First-principles data

[PET-OMAD-S (machine-learned potential)] scandium cadmium indium oxide ScCdInO₄ [R3m]: unit cell volume (hexagonal axes) = 288.0 Å³, number of formula units Z = 3
[DFT (r2SCAN)] BaCaAu2P2 [C2/m]: unit cell volume (12 atoms) = 277.6 Å³
[DFT (r2SCAN)] SrPdF5 [Immm]: volume of the unit cell (Z = 2) = 238.0 Å³
[HSE06+D3] platinum oxide PtO₂ [Pbcn]: volume of the unit cell (Z = 4) = 124.3 Å³
[DFT (r2SCAN)] molybdenum ruthenium iridium oxide MoRuIrO₆ [P3m1]: cell volume V = 87.70 Å³, number of formula units Z = 1, volume per atom = 9.745 Å³
[DFT (r2SCAN)] Ga₃AlN₂Sb₂ [R3m]: cell volume V (hexagonal axes) = 437.8 Å³, number of formula units Z = 3, volume per atom = 18.24 Å³
[DFT (PBEsol)] Hf-Zr-Al compound HfZr₃Al₂ [P3̄m1]: unit-cell volume = 118.8 Å³, number of formula units Z = 1, volume per atom = 19.80 Å³
[B3LYP] ZrIrSn [P-62c]: cell volume V = 355.3 Å³, number of atoms in the cell = 18
[DFT (r2SCAN)] Mn₂Ir₃(CN)₇ [Cm]: cell volume V = 526.7 Å³, number of atoms in the cell = 38
[DFT (PBEsol)] Ba-Ca-Sr-Mg compound BaCa₅Sr₃Mg₃ [Cmm2]: cell volume V (Z = 2) = 953.0 Å³
[PET-OMAD-S (machine-learned potential)] silver mercury aluminum selenide AgHg₂AlSe₄ [I4̄2m]: unit-cell volume (16 atoms) = 421.5 Å³
[DFT (r2SCAN)] Co5Cu3Al8 [Pm-3m]: unit-cell volume = 192.6 Å³, number of formula units Z = 1, volume per atom = 12.04 Å³
[DFT (r2SCAN)] Sc-Co-Al compound Sc₄Co₃Al₁₆ [P4/mmm]: unit cell volume (23 atoms) = 362.0 Å³
[PET-OMat-S (machine-learned potential)] cobalt zinc telluride CoZn₃Te₄ [P4̄2m]: unit-cell volume (Z = 1) = 230.6 Å³, volume per atom = 28.83 Å³
[DFT (r2SCAN)] VMoGe₂Si₂ [F222]: conventional cell volume (Z = 4) = 336.1 Å³
[DFT (PBEsol)] SnPb2HgSeTe3 [Pm]: cell volume = 247.4 Å³, number of atoms in the cell = 8